First-principles data

Within LDA (VWN), Co1 Mo1 in P4/mmm, no. 123 (in the unit cell of MoIr) is found to have a net magnetization of 0.00 μB per atom.
NaLi5Ba3Fe3Al3As8P in Pmmn was studied in DFT-PBEsol, where its net magnetization equals 0.00 μB per atom.
La5 Sc4 Sn4 in I4/m, no. 87 was studied in DFT (r2SCAN), where its net magnetization equals 0.49 μB per atom.
Pd5 Pt4 V1 in C2/m, no. 12 was studied in DFT (r2SCAN), where its net magnetization equals 0.00 μB per atom.
Br9 Ce1 Cs3 Na2 in P$\bar{3}$m1, no. 164 was studied in r²SCAN+rVV10, where its net magnetization equals 0.00 μB per atom.
ScNi8P2 in C2/m was studied in DFT (r2SCAN), where its net magnetization equals 0.00 μB per atom.
stannite Cu$_2$CdGeTe$_4$ was studied in hybrid DFT (HSE06), where its net magnetization equals 0.00 μB per atom.
Within PBE0, chalcanthite (CuSO$_4$·5H$_2$O) is found to have a net magnetization of 0.05 μB per atom.
Within DFT (r2SCAN), Ba2MnPd3As4 in P-4m2 is found to have a net magnetization of 0.00 μB per atom.
Within r²SCAN+rVV10, Rb3Cr2Se4 in C2/c (remark: the magnetic order is undecided) is found to have a net magnetization of 0.78 μB per atom.
B1 Mo1 O3 in R$\bar{3}$c, no. 167 was studied in PBE0, where its net magnetization equals 0.00 μB per atom.
Ba5 O14 V5 in P$\bar{3}$m1, no. 164 (+1.5% biaxial strain in (0001), no Poisson relaxation) was studied in DFT (r2SCAN), where its net magnetization equals 0.29 μB per atom.
Within DFT (r2SCAN), Y2GeWO8 in I-4m2 is found to have a net magnetization of 0.00 μB per atom.
Within DFT (r2SCAN), Cu2Mg3S4 in R-3m is found to have a net magnetization of 0.00 μB per atom.
Within DFT (r2SCAN), F6 Ir1 Ra1 in R$\bar{3}$, no. 148 is found to have a net magnetization of 0.12 μB per atom.
CdZn2TeIBr3 in C2221 was studied in DFT (r2SCAN), where its net magnetization equals 0.00 μB per atom.